DFT results

According to DFT (r2SCAN), GaAsO3 (Cm) (remark: elastically unstable) has an elastic constant C11 of 108 GPa, an elastic constant C12 of 35.9 GPa, an elastic constant C13 of 101 GPa, an elastic constant C22 of 232 GPa, an elastic constant C23 of 125 GPa and an elastic constant C33 of 144 GPa.